First-principles data

Formula, Symmetry, Case, expt., Theory, Remark, Valence band maximum below the vacuum level [eV]
lanthanum borate, Pnma, "(100)-oriented surface, outermost layer BO3, subsurface 2 La, from the bulk band edges", -, r2SCAN, -, 6.26
rubidium oxide, -, "(10-10)-oriented film, about 14 Å thick, with Cs for the outermost Rb", -, PBEsol, -, 1.98
lithium gallosilicate bromide sodalite (Li4Ga3Si3O12Br), -, "(211)-oriented surface, outermost layer O (out of LiO), subsurface half a layer of Li and O, from the bulk band edges", -, HSE06, -, 8.53
Li2MnF4, P4122, (110)-oriented surface, -, r²SCAN+U, -, 5.38
CaMnF6, Fm-3m, "(111)-oriented surface, outermost layer half a layer of Ca, subsurface 3 F, from the bulk band edges", -, r²SCAN+U, -, 9.28
CsZnAuSe2, Cmme, (010)-oriented surface, -, r2SCAN, -, 2.66
LaVO4, P21/c, "(102) surface, ending in 2 O (out of LaVO4) over LaVO2 (out of LaVO4) and LaVO4, from the bulk band edges", -, HSE06, -, 8.45
scandium tantalate, P-421m, (110)-oriented surface, -, r2SCAN, -, 7.84
BaAl4S7, Pmn21, "(110) surface, ending in Al over S, from the bulk band edges", -, r2SCAN, -, 6.88
cubic strontium hafnate, -, "(100)-oriented surface, outermost layer SrO, subsurface HfO2, from the bulk band edges", -, HSE06, -, 5.39
BaIn2As2, P2/m, "(10-1)-oriented surface, outermost layer half a layer of Ba, subsurface Ba, from the bulk band edges", -, HSE06, -, 2.15
strontium tetraborate, Pmn21, "(010)-oriented surface, outermost layer 2 O, subsurface 2 B and SrO, from the bulk band edges", -, HSE06, -, 7.86
K2Na7Sb3, I4/mmm, (103)-oriented surface, -, r2SCAN, -, 2.26
alpha-quartz silica, P3221, "(10-10)-oriented surface, outermost layer Si, subsurface O, from the bulk band edges", SiO2 (amorphous): surface ionisation energy 9.4 eV, HSE06, -, 11.04
PbZrO4, I41/a, (001)-oriented surface, -, r2SCAN, -, 7.45
Co2GeO4, R-3m, "(01-12) surface, ending in Co2O4 over Ge, from the bulk band edges", -, r²SCAN+U, -, 5.98
Sr3Al2Bi4, C2/c, "(10-1)-oriented surface, outermost layer AlBi, subsurface Sr, from the bulk band edges", -, r²SCAN+rVV10, -, 3.65
Cu4FeGe2S7, C2, "(100) surface, ending in CuS over CuS and GeS, from the bulk band edges", -, HSE06, -, 6.02
calcium hexaaluminate, P63mc, "(10-10)-oriented surface, outermost layer Ca (out of CaAl6O2), subsurface O, half a layer of O, Al6O2 (out of CaAl6O2) and 2 O, from the bulk band edges", -, r2SCAN, -, 6.44
strontium tungstate, Cmc21, "(110)-oriented surface, 11.2 Å film", -, BEEF-vdW, -, 6.34
Mg3SSe2, Immm, "(100)-oriented surface, 9.5 Å film", -, PBEsol, -, 4.86
C12H10O2PbS2, P21/c, "(001)-oriented surface, outermost layer H, subsurface H (out of HO), half a layer of H2C4, O (out of HO), C and C, from the bulk band edges", -, r²SCAN+rVV10, -, 4.79
Co2Sn3Te3, R-3, "(11-20)-oriented surface, outermost layer 2 Sn, subsurface 2 Te, from the bulk band edges", -, HSE06, -, 4.92
Sr2CoNbO6, Fm-3m, "(100)-oriented surface, outermost layer Sr2O2, subsurface CoNbO4, from the bulk band edges", -, HSE06, -, 4.85
CsTmZnTe3, Cmcm, "(010)-oriented surface, outermost layer Cs, subsurface 2 Te, from the bulk band edges", -, r²SCAN+rVV10, 4f levels left out, 2.74
YZr2F11, Ibam, "(100)-oriented surface, outermost layer F (out of ZrF), subsurface 2 F, Zr (out of ZrF) and 2 F, from the bulk band edges", -, r2SCAN, -, 11.23
Ba3CrN3, P63/m, "(0001)-oriented surface, 10.8 Å film", -, WC, -, 1.23
barium trisulfide, P-421m, "(001)-oriented surface, outermost layer 2 S, subsurface S, from the bulk band edges", -, HSE06, -, 6.51
Ag3Rh(PO4)2, C2/m, "(110)-oriented surface, outermost layer AgO (out of AgPO), subsurface P (out of AgPO) and 2 O, from the bulk band edges", -, r2SCAN, -, 5.96
Ba5Er2Al2ZrO13, P63/mmc, "(10-10) surface, ending in Al2O (out of Ba3Er2Al2O3) over half a plane of O, Ba3Er2O2 (out of Ba3Er2Al2O3) and 4 O, from the bulk band edges", -, HSE06, 4f levels left out, 5.11
strontium dialuminate, Pmn21, "(100)-oriented surface, outermost layer half a layer of SrO, subsurface Al, from the bulk band edges", -, r2SCAN, -, 6.55
Cu2BeGeTe4, I-4, "(110)-oriented surface, outermost layer CuGeTe2, subsurface CuBeTe2, from the bulk band edges", -, HSE06, -, 5.22